Calculated properties

Q: What does GGA-PBEsol give for orthorhombic HfCuGa₂ (space group Cmcm, No. 63)?
A: The cell volume V is 246.6 Å³ and the number of formula units Z is 4.

Task: estimate the SevenNet-0+D3(BJ) (machine-learned potential) result for tetragonal Ca₂SrSnF₈ (space group P4mm, No. 99).
Answer: cell volume V (Z = 1) 184.0 Å³

Q: What does r²SCAN give for rhombohedral Ta₄Sn (space group R3̄m, No. 166)?
A: The cell volume V (hexagonal axes) is 279.6 Å³ and the number of atoms in the cell is 15.

Q: What does PET-OMAD-S (machine-learned potential) give for Rh5Cu (space group C2/m)?
A: The cell volume V (12 atoms) is 158.2 Å³ and the volume per atom is 13.18 Å³.